Simulation summary

[GGA-PBEsol] CuO [Fm-3m]: unit cell volume (8 atoms) = 72.90 Å³
[r²SCAN] Gd2Ru5Ga9 [I4/mmm]: volume of the unit cell (Z = 2) = 507.5 Å³